Simulation summary

- Cs4BaU3O12 (No. 204): DFT-PBEsol theoretical density 7.29 g/cm3
- AgPb (No. 123): DFT-PBEsol mean atomic volume 23 Å^3/atom